When In2GaAl2P5 in R3m is calculated with r²SCAN+D3(BJ)-ATM, the volume of the unit cell (hexagonal axes, 30 atoms) is 667.8 Å³ and the volume per atom is 22.26 Å³. We ran rSCAN on iron monoaluminide (FeAl) in Pm-3m and found that its volume of the unit cell is 23.30 Å³ and its number of formula units Z is 1. When rhombohedral holmium oxide fluoride is calculated with r2SCAN, the volume of the unit cell (hexagonal axes) is 235.4 Å³ and the number of formula units Z is 6. When Mg5OSe4 in Immm is calculated with MS2, the volume of the unit cell (20 atoms) is 360.1 Å³. When CsRbGeBr4 in I4mm is calculated with HSE06, the volume of the unit cell (Z = 2) is 540.7 Å³. We ran r2SCAN on CsZr27Bi18N18 in P3m1 and found that its volume of the unit cell is 1475 Å³, its number of atoms in the cell is 64 and its volume per atom is 23.05 Å³. When ZnTa2N4 in Fd-3m is calculated with WC, the volume of the unit cell is 660.1 Å³ and the number of formula units Z is 8. When BaSrLaNbO6 in P222 is calculated with r2SCAN, the volume of the unit cell is 630.0 Å³ and the number of formula units Z is 4.